r2SCAN with HSE06 band edges gives substitutional F on the S site (F_S) in wurtzite-stannite Cu2HgSiS4 (site 4b at 0.22 0.84 0.14, in the growth that favours it most) a formation energy at the VBM for charge state +1 of 0.37 eV and a formation energy at the VBM for charge state -1 of 3.20 eV. B3LYP gives geikielite (MgTiO3) (space group No. 148) a total (electronic + ionic) dielectric constant of 19. In the lab, MgTiO3 (R-3) shows a static permittivity of 17 (ceramic, at 1 MHz). OFR2 predicts that AuSnAs (space group No. 160) has a computed bandgap of 0.7 eV. r2SCAN predicts that In3O3N (space group R-3m) has a band center of the strongest IR absorption of 313 cm^-1, an integrated intensity of the strongest infrared absorption band of 1682 km/mol, a summed IR intensity ΣI_IR of 5235 km/mol and a wavenumber of the highest-lying longitudinal polar phonon of 708 cm^-1. r2SCAN + spin-orbit coupling gives Sr2HfO4 (space group No. 138) a valence-band spin splitting Δ_v of 0.00 meV, an α (VB spin splitting) of 0.00 eV Å, a conduction-band spin splitting of 0.00 meV and a coefficient α of the linear-in-k spin splitting in the conduction band of 0.00 eV Å. HSE06 gives N on Ge's site next to Sn on Ge's site in diamond-cubic Ge (space group Fd-3m) a spin magnetic moment in the +1 charge state of 0 μ_B, a spin magnetic moment in the 0 charge state of 1 μ_B and a spin magnetic moment in the -1 charge state of 0 μ_B. r2SCAN+rVV10 gives fcc Ag(111) on top of hexagonal Ti5Si3(10-10), coincidence cell 2 a W_sep of 2.86 J/m2, a minimum distance across the interface d_min of 2.59 Å and an interfacial contact potential of 0.691 eV. r2SCAN+rVV10 gives SrAu2Se2 (space group I41/amd) a DOS effective mass m_d* of the conduction band of 0.73 m0, a CB effective density of states at room temperature of 1.6e+19 per cm³, an E_CB2 − E_CB1 of 0.00 eV, an effective mass (holes) of 0.59 m0, a valence band DOS mass of 1.2 m0 and a 300 K effective density of valence-band states N_V of 3.5e+19 per cm³. HSE06 predicts that YMn2Se4 (space group Cmcm) has a computed spin-resolved band gap (one channel) of 1.53 eV. HSE06 + spin-orbit coupling predicts that Cu2BeSiSe4 (space group No. 121) has an intrinsic electrical conductivity divided by the relaxation time at 900 K of 0.00027 ×10¹⁸ per Ω m s. PBEsol gives MnInSi (space group No. 47) a mean atomic volume of 17 Å3/atom. r2SCAN+rVV10 gives C14H8MnN8 (space group C2/c) an electron mass parallel to the a-axis of 2.2 m0. r2SCAN+rVV10 gives Hf2InC MAX phase an E_f of -0.8 eV/atom. HSE06 gives Pb on Ti's site in amorphous TiO2 (mean over sites) (remark: this method failed its lab check; a learned potential made the glass) a (0/2-) thermodynamic transition level above the valence band edge of 2.20 eV and a (0/2-) thermodynamic transition level below the conduction band edge of 2.04 eV. r2SCAN gives InGeO3 (space group C2/c) (remark: has imaginary modes) a maximum imaginary frequency in the phonon spectrum (given as negative) of -34 cm^-1, a highest lattice vibrational frequency of 874 cm^-1 and a frequency of the highest longitudinal optical (LO) mode at the Γ point of 858 cm^-1. r2SCAN with HSE06 band edges predicts that F on O's site in ZnTa2O6 (space group P42/mnm) (site 8j at 0.3 0.3 0.32, in the growth that favours it most) (remark: further charges may be stable) has a formation energy (E_F = E_g/2) of -0.74 eV. EV93 gives MgAl2Se4 (space group No. 121) a relative permittivity ε_r (electronic contribution, averaged over directions) of 5.067, a static refractive index n(0) averaged over directions of 2.251 and a linear birefringence (e-ray index minus o-ray index) of -0.087. r2SCAN+U predicts that NiSO4 (space group No. 63) has a DOS effective mass m_d* of the conduction band of 13 m0, a CB effective density of states at room temperature of 1.1e+21 per cm³, an E(next same-spin CB) − E(lowest CB) of 0.00 eV, an effective mass (holes) of 1.8 m0, a valence band DOS mass of 1.8 m0 and a 300 K effective density of valence-band states N_V of 6e+19 per cm³. PBEsol predicts that Sn2CuIn (space group No. 123) (on the lattice of Ag2CuIn) (remark: without LO-TO splitting) has a top zone-centre optical mode of 241 cm^-1. r2SCAN + spin-orbit coupling predicts that holes in the valence band of SrTe3O8 (space group No. 84) has a maximum S²σ/τ at room temperature of 18 ×10¹⁰ W/(m K² s), a maximum S²σ/τ at 600 K of 31 ×10¹⁰ W/(m K² s) and a maximum S²σ/τ at 900 K of 39 ×10¹⁰ W/(m K² s). r2SCAN+U predicts that LuCoO2 (space group No. 166) has an EFG V_zz (Lu) of 24.9 ×10²¹ V/m², a η of the EFG at Lu of 0.00, an absolute value of eQV_zz/h at the lutetium nucleus of 2105 MHz, a highest pure quadrupole resonance frequency of lutetium of 451 MHz, an EFG V_zz (Co) of -5.53 ×10²¹ V/m² and a η of the EFG at Co of 0.00. r2SCAN + spin-orbit coupling gives electrons in TmH3 (space group P-3c1) (remark: The undoped crystal's own electrons and holes change the coefficient by 10 μV/K or more up to 10¹⁹ per cm³ at 300 K, up to 10²⁰ at 600 K and up to 10²⁰ at 900 K, and the second set's often at heavier doping and lower temperature too. Those values, of which some even have their sign reversed, hang on the gap, and on giving electrons and holes the same relaxation time. r2SCAN can close a real gap. In the DFT code and without spin-orbit coupling, HSE06 gives these bands a gap of 0.12 eV) a maximum S²σ/τ at room temperature of 1.9 ×10¹⁰ W/(m K² s), a maximum S²σ/τ at 600 K of 6.0 ×10¹⁰ W/(m K² s) and a maximum S²σ/τ at 900 K of 11 ×10¹⁰ W/(m K² s). r2SCAN predicts that Ag4Ga3Al (space group C2/m) has an elastic constant C11 of 156 GPa, an elastic constant C12 of 58.1 GPa, an elastic constant C13 of 69.0 GPa, an elastic constant C22 of 95.3 GPa, an elastic constant C23 of 91.0 GPa and an elastic constant C33 of 112 GPa. r2SCAN+rVV10 gives rock-salt InTe(110) on top of rhombohedral GeTe(11-20) (remark: this method failed a lab check: work of separation) a W_sep of 0.83 J/m2.